DFT results

Pt₃RhBa₈ in R3̄m, no. 166; r2SCAN+rVV10; average net Bader charge per Ba atom: 0.87 e; average net Bader charge per Rh atom: -1.80 e; average net Bader charge per Pt atom: -1.72 e
Rh₃Tm₂Ge₅ in C2/c, no. 15; DFT (r2SCAN); average net Bader charge per Tm atom: 1.70 e; average net Bader charge per Rh atom: -0.90 e; average net Bader charge per Ge atom: -0.14 e
Ni₂Ti₃ in Pmmm, no. 47; DFT (r2SCAN); average net Bader charge per Ti atom: 0.90 e; average net Bader charge per Ni atom: -1.35 e
LiPbMnCl6 in P-31c; r2SCAN+U; average net Bader charge per Li atom: 0.91 e; average net Bader charge per Pb atom: 1.41 e; average net Bader charge per Mn atom: 1.58 e; average net Bader charge per Cl atom: -0.65 e
NbTa₅C₆ in C2/m, no. 12; DFT (r2SCAN); average net Bader charge per Ta atom: 2.02 e; average net Bader charge per Nb atom: 1.80 e; average net Bader charge per C atom: -1.98 e
Zr10MoBi5 in I422; DFT (r2SCAN); average net Bader charge per Zr atom: 0.93 e; average net Bader charge per Mo atom: -1.57 e; average net Bader charge per Bi atom: -1.55 e
Zn₃Sr₃Ge₂ in Cmcm, no. 63; DFT (r2SCAN); average net Bader charge per Sr atom: 1.36 e; average net Bader charge per Zn atom: -0.48 e; average net Bader charge per Ge atom: -1.32 e
Ga₁₁Mn₄ in P1̄, no. 2; DFT (r2SCAN); average net Bader charge per Mn atom: 0.28 e; average net Bader charge per Ga atom: -0.10 e
AgCe₂Cs₃Se₆ in C2/m, no. 12; r2SCAN+rVV10; average net Bader charge per Cs atom: 0.77 e; average net Bader charge per Ag atom: 0.44 e; average net Bader charge per Ce atom: 1.87 e; average net Bader charge per Se atom: -1.08 e
MgAg7Ga2Sn2 in Cmmm; DFT (r2SCAN); average net Bader charge per Mg atom: 1.58 e; average net Bader charge per Ag atom: -0.29 e; average net Bader charge per Ga atom: 0.08 e; average net Bader charge per Sn atom: 0.15 e
NH₃SO₃ in Pbca, no. 61; r2SCAN+rVV10; average net Bader charge per N atom: -1.19 e; average net Bader charge per H atom: 0.52 e; average net Bader charge per S atom: 3.80 e; average net Bader charge per O atom: -1.39 e
NbRhAs in Pnma; DFT (r2SCAN); average net Bader charge per Nb atom: 1.20 e; average net Bader charge per Rh atom: -0.57 e; average net Bader charge per As atom: -0.64 e